Simulation summary

Calculations on NaBS2O8 (#13) (calculated at 300 K) with DFT (r2SCAN) yield a phonon thermal conductivity in the b direction inside one 100 nm grain of 0.79 W m-1 K-1. Calculations on AuGeS (#31) (calculated at 300 K) with DFT (r2SCAN) (remark: metallic, and in good metals electrons carry most of the heat; the lattice part leaves out scattering by electrons, so may be too high) yield a phonon thermal conductivity in the a direction inside one 100 nm grain of 2.5 W m-1 K-1, a phonon thermal conductivity in the b direction inside one 100 nm grain of 1.8 W m-1 K-1 and an intragrain lattice thermal conductivity along c for a grain size of 100 nm of 2.6 W m-1 K-1. With DFT (r2SCAN), we obtain for Hf2ZrNi4Bi4 (I-42m) (at 600 K) a phonon thermal conductivity in the a direction inside one 100 nm grain of 2.4 W m-1 K-1, a phonon thermal conductivity in the b direction inside one 100 nm grain of 2.4 W m-1 K-1 and an intragrain lattice thermal conductivity along c for a grain size of 100 nm of 2.2 W m-1 K-1. Calculations on Al2SiTe (I-42d) (at 300 K) with r²SCAN+rVV10 yield a phonon thermal conductivity in the a direction inside one 100 nm grain of 6.4 W m-1 K-1, a phonon thermal conductivity in the b direction inside one 100 nm grain of 6.4 W m-1 K-1 and an intragrain lattice thermal conductivity along c for a grain size of 100 nm of 5.3 W m-1 K-1. With DFT (r2SCAN), we obtain for xenotime YPO4 (I41/amd) (at 600 K) a phonon thermal conductivity in the a direction inside one 100 nm grain of 5.5 W m-1 K-1, a phonon thermal conductivity in the b direction inside one 100 nm grain of 5.5 W m-1 K-1 and an intragrain lattice thermal conductivity along c for a grain size of 100 nm of 7.9 W m-1 K-1. With DFT (r2SCAN), we obtain for SrAuScS3 (#11) (calculated at 600 K) (remark: metallic, and in good metals electrons carry most of the heat; the lattice part leaves out scattering by electrons, so may be too high) a phonon thermal conductivity in the a direction inside one 100 nm grain of 0.56 W m-1 K-1, a phonon thermal conductivity in the b direction inside one 100 nm grain of 1.9 W m-1 K-1 and an intragrain lattice thermal conductivity along c for a grain size of 100 nm of 0.45 W m-1 K-1. Calculations on AgMnCrS4 (Imma) (at 600 K) with DFT (r2SCAN) (remark: metallic, and in good metals electrons carry most of the heat; the lattice part leaves out scattering by electrons, so may be too high) yield a phonon thermal conductivity in the a direction inside one 100 nm grain of 1.9 W m-1 K-1, a phonon thermal conductivity in the b direction inside one 100 nm grain of 2.2 W m-1 K-1 and an intragrain lattice thermal conductivity along c for a grain size of 100 nm of 2.1 W m-1 K-1. Calculations on Ca3Cu2Zn2As4 (P-3m1) (at 300 K) with DFT (r2SCAN) yield a phonon thermal conductivity in the a direction inside one 100 nm grain of 3.5 W m-1 K-1, a phonon thermal conductivity in the b direction inside one 100 nm grain of 3.5 W m-1 K-1 and an intragrain lattice thermal conductivity along c for a grain size of 100 nm of 1.2 W m-1 K-1. Calculations on MnAl2SeS3 (#1) (calculated at 600 K) with DFT (r2SCAN) yield a phonon thermal conductivity in the a direction inside one 100 nm grain of 2.3 W m-1 K-1, a phonon thermal conductivity in the b direction inside one 100 nm grain of 2.4 W m-1 K-1 and an intragrain lattice thermal conductivity along c for a grain size of 100 nm of 2.8 W m-1 K-1. With r²SCAN+rVV10, we obtain for Ga2SiTe (#122) (calculated at 600 K) a phonon thermal conductivity in the a direction inside one 100 nm grain of 3.4 W m-1 K-1, a phonon thermal conductivity in the b direction inside one 100 nm grain of 3.4 W m-1 K-1 and an intragrain lattice thermal conductivity along c for a grain size of 100 nm of 2.7 W m-1 K-1. With r²SCAN+rVV10, we obtain for Sr2MgBiSb (Cmc21) (at 600 K) a phonon thermal conductivity in the a direction inside one 100 nm grain of 0.95 W m-1 K-1, a phonon thermal conductivity in the b direction inside one 100 nm grain of 0.57 W m-1 K-1 and an intragrain lattice thermal conductivity along c for a grain size of 100 nm of 0.70 W m-1 K-1. With DFT (r2SCAN), we obtain for SrTiGeO5 (#14) (calculated at 300 K) a phonon thermal conductivity in the a direction inside one 100 nm grain of 3.4 W m-1 K-1, a phonon thermal conductivity in the b direction inside one 100 nm grain of 2.9 W m-1 K-1 and an intragrain lattice thermal conductivity along c for a grain size of 100 nm of 2.9 W m-1 K-1. Calculations on leiteite zinc metaarsenite (calculated at 300 K) with r²SCAN+rVV10 yield a phonon thermal conductivity in the a direction inside one 100 nm grain of 3.4 W m-1 K-1, a phonon thermal conductivity in the b direction inside one 100 nm grain of 3.0 W m-1 K-1 and an intragrain lattice thermal conductivity along c for a grain size of 100 nm of 1.1 W m-1 K-1. Calculations on BiAlRuO6 (P42nm) (at 600 K) with DFT (r2SCAN) yield a phonon thermal conductivity in the a direction inside one 100 nm grain of 3.8 W m-1 K-1, a phonon thermal conductivity in the b direction inside one 100 nm grain of 3.8 W m-1 K-1 and an intragrain lattice thermal conductivity along c for a grain size of 100 nm of 4.0 W m-1 K-1. With DFT (r2SCAN), we obtain for CaHfWO6 (#163) (calculated at 600 K) a phonon thermal conductivity in the a direction inside one 100 nm grain of 2.4 W m-1 K-1, a phonon thermal conductivity in the b direction inside one 100 nm grain of 2.4 W m-1 K-1 and an intragrain lattice thermal conductivity along c for a grain size of 100 nm of 1.2 W m-1 K-1. Calculations on CaNb2O6 (calcium metaniobate) (#12) (calculated at 300 K) with DFT (r2SCAN) yield a phonon thermal conductivity in the a direction inside one 100 nm grain of 3.9 W m-1 K-1, a phonon thermal conductivity in the b direction inside one 100 nm grain of 7.3 W m-1 K-1 and an intragrain lattice thermal conductivity along c for a grain size of 100 nm of 3.1 W m-1 K-1. Calculations on CaIn2Se4 (#66) (calculated at 600 K) with r²SCAN+rVV10 yield a phonon thermal conductivity in the a direction inside one 100 nm grain of 0.92 W m-1 K-1, a phonon thermal conductivity in the b direction inside one 100 nm grain of 0.46 W m-1 K-1 and an intragrain lattice thermal conductivity along c for a grain size of 100 nm of 0.44 W m-1 K-1. Calculations on K2SrZn2O4 (C2/m) (at 300 K) with DFT (r2SCAN) yield a phonon thermal conductivity in the a direction inside one 100 nm grain of 1.4 W m-1 K-1, a phonon thermal conductivity in the b direction inside one 100 nm grain of 2.3 W m-1 K-1 and an intragrain lattice thermal conductivity along c for a grain size of 100 nm of 2.0 W m-1 K-1. Calculations on Mg2InSbN4 (#31) (calculated at 600 K) with DFT (r2SCAN) yield a phonon thermal conductivity in the a direction inside one 100 nm grain of 14 W m-1 K-1, a phonon thermal conductivity in the b direction inside one 100 nm grain of 6.0 W m-1 K-1 and an intragrain lattice thermal conductivity along c for a grain size of 100 nm of 9.1 W m-1 K-1. With r²SCAN+rVV10, we obtain for BaAl2SnS6 (#15) (calculated at 600 K) a phonon thermal conductivity in the a direction inside one 100 nm grain of 0.79 W m-1 K-1, a phonon thermal conductivity in the b direction inside one 100 nm grain of 0.77 W m-1 K-1 and an intragrain lattice thermal conductivity along c for a grain size of 100 nm of 1.1 W m-1 K-1. Calculations on Ba3SrTe4 (#65) (calculated at 300 K) with r²SCAN+rVV10 yield a phonon thermal conductivity in the a direction inside one 100 nm grain of 4.2 W m-1 K-1, a phonon thermal conductivity in the b direction inside one 100 nm grain of 3.7 W m-1 K-1 and an intragrain lattice thermal conductivity along c for a grain size of 100 nm of 4.4 W m-1 K-1. Calculations on InGa2F9 (#150) (calculated at 600 K) with DFT (r2SCAN) yield a phonon thermal conductivity in the a direction inside one 100 nm grain of 1.6 W m-1 K-1, a phonon thermal conductivity in the b direction inside one 100 nm grain of 1.6 W m-1 K-1 and an intragrain lattice thermal conductivity along c for a grain size of 100 nm of 2.7 W m-1 K-1. Calculations on BiScO4 (#13) (calculated at 600 K) with DFT (r2SCAN) yield a phonon thermal conductivity in the a direction inside one 100 nm grain of 3.8 W m-1 K-1, a phonon thermal conductivity in the b direction inside one 100 nm grain of 3.4 W m-1 K-1 and an intragrain lattice thermal conductivity along c for a grain size of 100 nm of 4.2 W m-1 K-1. With DFT (r2SCAN), we obtain for Ba2MoO5 (#33) (calculated at 300 K) a phonon thermal conductivity in the a direction inside one 100 nm grain of 1.0 W m-1 K-1, a phonon thermal conductivity in the b direction inside one 100 nm grain of 1.0 W m-1 K-1 and an intragrain lattice thermal conductivity along c for a grain size of 100 nm of 1.5 W m-1 K-1. With DFT (r2SCAN), we obtain for Ba3Ru2O9 (#167) (calculated at 300 K) a phonon thermal conductivity in the a direction inside one 100 nm grain of 1.4 W m-1 K-1, a phonon thermal conductivity in the b direction inside one 100 nm grain of 1.4 W m-1 K-1 and an intragrain lattice thermal conductivity along c for a grain size of 100 nm of 1.5 W m-1 K-1. With r²SCAN+rVV10, we obtain for Ba2ZnSnS5 (#36) (calculated at 300 K) a phonon thermal conductivity in the a direction inside one 100 nm grain of 1.9 W m-1 K-1, a phonon thermal conductivity in the b direction inside one 100 nm grain of 0.61 W m-1 K-1 and an intragrain lattice thermal conductivity along c for a grain size of 100 nm of 0.86 W m-1 K-1. Calculations on wurtzite-stannite Cu2MnGeSe4 (calculated at 300 K) with DFT (r2SCAN) yield a phonon thermal conductivity in the a direction inside one 100 nm grain of 2.0 W m-1 K-1, a phonon thermal conductivity in the b direction inside one 100 nm grain of 1.6 W m-1 K-1 and an intragrain lattice thermal conductivity along c for a grain size of 100 nm of 2.0 W m-1 K-1. With r²SCAN+rVV10, we obtain for HgGa4As4Se (#160) (calculated at 600 K) a phonon thermal conductivity in the a direction inside one 100 nm grain of 2.2 W m-1 K-1, a phonon thermal conductivity in the b direction inside one 100 nm grain of 2.2 W m-1 K-1 and an intragrain lattice thermal conductivity along c for a grain size of 100 nm of 0.56 W m-1 K-1. Calculations on BiFeO4 (I41md) (at 600 K) with r²SCAN+U yield a phonon thermal conductivity in the a direction inside one 100 nm grain of 3.8 W m-1 K-1, a phonon thermal conductivity in the b direction inside one 100 nm grain of 3.8 W m-1 K-1 and an intragrain lattice thermal conductivity along c for a grain size of 100 nm of 4.1 W m-1 K-1. With r²SCAN+U, we obtain for orthorhombic perovskite sodium uranate(V) (calculated at 300 K) a phonon thermal conductivity in the a direction inside one 100 nm grain of 3.0 W m-1 K-1, a phonon thermal conductivity in the b direction inside one 100 nm grain of 3.2 W m-1 K-1 and an intragrain lattice thermal conductivity along c for a grain size of 100 nm of 3.0 W m-1 K-1. With r²SCAN+rVV10, we obtain for RbKCd2P2 (#164) (calculated at 300 K) a phonon thermal conductivity in the a direction inside one 100 nm grain of 2.1 W m-1 K-1, a phonon thermal conductivity in the b direction inside one 100 nm grain of 2.1 W m-1 K-1 and an intragrain lattice thermal conductivity along c for a grain size of 100 nm of 0.76 W m-1 K-1. Calculations on Ba3B2N4 (barium nitridoborate) (#19) (calculated at 300 K) with DFT (r2SCAN) yield a phonon thermal conductivity in the a direction inside one 100 nm grain of 1.1 W m-1 K-1, a phonon thermal conductivity in the b direction inside one 100 nm grain of 0.87 W m-1 K-1 and an intragrain lattice thermal conductivity along c for a grain size of 100 nm of 0.79 W m-1 K-1.